When mobile holes (h⁺) in vanadium pentoxide (Pnma, orthorhombic) is calculated with r2SCAN + spin-orbit coupling, the Seebeck coefficient at room temperature and a carrier concentration of 1e+18 cm⁻³ is 746 μV K⁻¹, the Seebeck coefficient at room temperature and a carrier concentration of 1e+19 cm⁻³ is 547 μV K⁻¹, the Seebeck coefficient at room temperature and a carrier concentration of 1e+20 cm⁻³ is 350 μV K⁻¹ and the Seebeck coefficient at room temperature and a carrier concentration of 1e+21 cm⁻³ is 159 μV K⁻¹.

When mobile holes (h⁺) in GaO₆SbSr₂ (Fm3̄m, cubic) is calculated with HSE06 + spin-orbit coupling, the Seebeck coefficient at room temperature and a carrier concentration of 1e+18 cm⁻³ is 706 μV K⁻¹, the Seebeck coefficient at room temperature and a carrier concentration of 1e+19 cm⁻³ is 508 μV K⁻¹, the Seebeck coefficient at room temperature and a carrier concentration of 1e+20 cm⁻³ is 313 μV K⁻¹ and the Seebeck coefficient at room temperature and a carrier concentration of 1e+21 cm⁻³ is 138 μV K⁻¹.

We ran HSE06 + spin-orbit coupling on conduction-band electrons in BTe (R3̄m, rhombohedral) and found that its Seebeck coefficient at room temperature and a carrier concentration of 1e+18 cm⁻³ is -534 μV K⁻¹, its Seebeck coefficient at room temperature and a carrier concentration of 1e+19 cm⁻³ is -344 μV K⁻¹, its Seebeck coefficient at room temperature and a carrier concentration of 1e+20 cm⁻³ is -198 μV K⁻¹ and its Seebeck coefficient at room temperature and a carrier concentration of 1e+21 cm⁻³ is -74 μV K⁻¹.

We ran r2SCAN + spin-orbit coupling on conduction-band electrons in wurtzite beryllium sulfide and found that its Seebeck coefficient at room temperature and a carrier concentration of 1e+18 cm⁻³ is -444 μV K⁻¹, its Seebeck coefficient at room temperature and a carrier concentration of 1e+19 cm⁻³ is -250 μV K⁻¹, its Seebeck coefficient at room temperature and a carrier concentration of 1e+20 cm⁻³ is -90 μV K⁻¹ and its Seebeck coefficient at room temperature and a carrier concentration of 1e+21 cm⁻³ is -60 μV K⁻¹.

When holes in GeSb2Se4 (R-3m) is calculated with HSE06 + spin-orbit coupling, the Seebeck coefficient at room temperature and a carrier concentration of 1e+18 cm⁻³ is 277 μV K⁻¹, the Seebeck coefficient at room temperature and a carrier concentration of 1e+19 cm⁻³ is 122 μV K⁻¹, the Seebeck coefficient at room temperature and a carrier concentration of 1e+20 cm⁻³ is 95 μV K⁻¹ and the Seebeck coefficient at room temperature and a carrier concentration of 1e+21 cm⁻³ is 37 μV K⁻¹.

We ran r2SCAN + spin-orbit coupling on conduction-band electrons in lithium zinc antimonide (F4̄3m, cubic) (remark: The undoped crystal's own electrons and holes change the coefficient by 10 μV/K or more up to 10¹⁸ per cm³ at 900 K, and the second set's often at heavier doping and lower temperature too. Those values hang on the gap, and on giving electrons and holes the same relaxation time. r2SCAN usually makes a gap too narrow. HSE06 gives these bands a gap of 1.17 eV) and found that its Seebeck coefficient at room temperature and a carrier concentration of 1e+18 cm⁻³ is -552 μV K⁻¹, its Seebeck coefficient at room temperature and a carrier concentration of 1e+19 cm⁻³ is -356 μV K⁻¹, its Seebeck coefficient at room temperature and a carrier concentration of 1e+20 cm⁻³ is -174 μV K⁻¹ and its Seebeck coefficient at room temperature and a carrier concentration of 1e+21 cm⁻³ is -66 μV K⁻¹.

When mobile holes (h⁺) in Sr₂CrN₃ (strontium chromium nitride) (P1̄, triclinic) is calculated with HSE06 + spin-orbit coupling, the Seebeck coefficient at room temperature and a carrier concentration of 1e+18 cm⁻³ is 718 μV K⁻¹, the Seebeck coefficient at room temperature and a carrier concentration of 1e+19 cm⁻³ is 519 μV K⁻¹, the Seebeck coefficient at room temperature and a carrier concentration of 1e+20 cm⁻³ is 322 μV K⁻¹ and the Seebeck coefficient at room temperature and a carrier concentration of 1e+21 cm⁻³ is 129 μV K⁻¹.

When conduction-band electrons in P₂Pd₃S₂Se₆ (P3̄m1, trigonal) is calculated with HSE06 + spin-orbit coupling, the Seebeck coefficient at room temperature and a carrier concentration of 1e+18 cm⁻³ is -462 μV K⁻¹, the Seebeck coefficient at room temperature and a carrier concentration of 1e+19 cm⁻³ is -267 μV K⁻¹, the Seebeck coefficient at room temperature and a carrier concentration of 1e+20 cm⁻³ is -94 μV K⁻¹ and the Seebeck coefficient at room temperature and a carrier concentration of 1e+21 cm⁻³ is -47 μV K⁻¹.

We ran r2SCAN + spin-orbit coupling on mobile holes (h⁺) in Sr₂Hf₃O₈ (strontium hafnium oxide) (C2/m, monoclinic) and found that its Seebeck coefficient at room temperature and a carrier concentration of 1e+18 cm⁻³ is 695 μV K⁻¹, its Seebeck coefficient at room temperature and a carrier concentration of 1e+19 cm⁻³ is 497 μV K⁻¹, its Seebeck coefficient at room temperature and a carrier concentration of 1e+20 cm⁻³ is 300 μV K⁻¹ and its Seebeck coefficient at room temperature and a carrier concentration of 1e+21 cm⁻³ is 116 μV K⁻¹.

We ran r2SCAN + spin-orbit coupling on holes in BaGaF5 (P212121) (remark: The holes are so heavy that they may hop rather than move in bands, which the calculation assumes) and found that its Seebeck coefficient at room temperature and a carrier concentration of 1e+18 cm⁻³ is 814 μV K⁻¹, its Seebeck coefficient at room temperature and a carrier concentration of 1e+19 cm⁻³ is 616 μV K⁻¹, its Seebeck coefficient at room temperature and a carrier concentration of 1e+20 cm⁻³ is 418 μV K⁻¹ and its Seebeck coefficient at room temperature and a carrier concentration of 1e+21 cm⁻³ is 223 μV K⁻¹.

We ran r2SCAN + spin-orbit coupling on conduction-band electrons in AlCuOSe (P4/nmm, tetragonal) (remark: The undoped crystal's own electrons and holes change the coefficient by 10 μV/K or more up to 10²¹ per cm³ at 300 K, up to 10²¹ at 600 K and up to 10²¹ at 900 K, and the second set's often at heavier doping and lower temperature too. Those values, of which some even have their sign reversed, hang on the overlap, and on giving electrons and holes the same relaxation time. r2SCAN can close a real gap. HSE06 gives these bands no gap) and found that its Seebeck coefficient at room temperature and a carrier concentration of 1e+18 cm⁻³ is 39 μV K⁻¹, its Seebeck coefficient at room temperature and a carrier concentration of 1e+19 cm⁻³ is 39 μV K⁻¹, its Seebeck coefficient at room temperature and a carrier concentration of 1e+20 cm⁻³ is 38 μV K⁻¹ and its Seebeck coefficient at room temperature and a carrier concentration of 1e+21 cm⁻³ is 12 μV K⁻¹.

When electrons in Mg2NiH4 (C2/c) is calculated with HSE06 + spin-orbit coupling, the Seebeck coefficient at room temperature and a carrier concentration of 1e+18 cm⁻³ is -557 μV K⁻¹, the Seebeck coefficient at room temperature and a carrier concentration of 1e+19 cm⁻³ is -360 μV K⁻¹, the Seebeck coefficient at room temperature and a carrier concentration of 1e+20 cm⁻³ is -175 μV K⁻¹ and the Seebeck coefficient at room temperature and a carrier concentration of 1e+21 cm⁻³ is -47 μV K⁻¹.

When mobile holes (h⁺) in As₂Ge₃P (C2/m, monoclinic) is calculated with HSE06 + spin-orbit coupling, the Seebeck coefficient at room temperature and a carrier concentration of 1e+18 cm⁻³ is 459 μV K⁻¹, the Seebeck coefficient at room temperature and a carrier concentration of 1e+19 cm⁻³ is 265 μV K⁻¹ and the Seebeck coefficient at room temperature and a carrier concentration of 1e+20 cm⁻³ is 104 μV K⁻¹.

We ran r2SCAN + spin-orbit coupling on conduction-band electrons in boron oxide-I and found that its Seebeck coefficient at room temperature and a carrier concentration of 1e+18 cm⁻³ is -641 μV K⁻¹, its Seebeck coefficient at room temperature and a carrier concentration of 1e+19 cm⁻³ is -443 μV K⁻¹, its Seebeck coefficient at room temperature and a carrier concentration of 1e+20 cm⁻³ is -251 μV K⁻¹ and its Seebeck coefficient at room temperature and a carrier concentration of 1e+21 cm⁻³ is -95 μV K⁻¹.

We ran r2SCAN + spin-orbit coupling on electrons in CaPbO3 (Pnma) and found that its Seebeck coefficient at room temperature and a carrier concentration of 1e+18 cm⁻³ is -398 μV K⁻¹, its Seebeck coefficient at room temperature and a carrier concentration of 1e+19 cm⁻³ is -208 μV K⁻¹ and its Seebeck coefficient at room temperature and a carrier concentration of 1e+20 cm⁻³ is -68 μV K⁻¹.

We ran r2SCAN + spin-orbit coupling on mobile holes (h⁺) in B20 RhSn (remark: The undoped crystal's own electrons and holes change the coefficient by 10 μV/K or more up to 10²¹ per cm³ at 300 K, up to 10²¹ at 600 K and up to 10²¹ at 900 K, and the second set's often at heavier doping and lower temperature too. Those values hang on the overlap, and on giving electrons and holes the same relaxation time. HSE06 gives these bands no gap) and found that its Seebeck coefficient at room temperature and a carrier concentration of 1e+18 cm⁻³ is 31 μV K⁻¹, its Seebeck coefficient at room temperature and a carrier concentration of 1e+19 cm⁻³ is 31 μV K⁻¹, its Seebeck coefficient at room temperature and a carrier concentration of 1e+20 cm⁻³ is 31 μV K⁻¹ and its Seebeck coefficient at room temperature and a carrier concentration of 1e+21 cm⁻³ is 28 μV K⁻¹.